Calculated properties

compound & symmetry & functional & result \\
\hline
Mn$_{4}$GeAs$_{3}$ & #221 & r2SCAN & conventional cell volume (Z = 1) 140.5 Å³ \\
Sr$_{2}$ZrSnO$_{6}$ & #123 & SevenNet-0 (machine-learned potential) & conventional cell volume 143.8 Å³; number of formula units Z 1 \\
Ga3BN3As & P3m1 & MACE-MPA-0 (machine-learned potential) & conventional cell volume (8 atoms) 98.92 Å³; volume per atom 12.36 Å³ \\
MnPdAu & #1 & r2SCAN & conventional cell volume (Z = 2) 95.52 Å³ \\